Computed values

formula; symmetry; theory; result; measured
Ag5SbS4; Cmc21; r²SCAN0; calculated direct band gap 2.55 eV; band gap = 1.6 eV (stephanite)
VCs2Te2Se; C2/m, no. 12; r²SCAN+rVV10; "calculated direct band gap 0.80 eV; calculated band gap with SOC 0.80 eV"; -
LaP2; Cc; HSE06; "calculated direct band gap 1.31 eV; calculated band gap with SOC 1.02 eV"; -
CuGdSrTeS2; Cmcm, no. 63; HSE06; "calculated direct band gap 1.53 eV; calculated band gap with SOC 1.46 eV"; -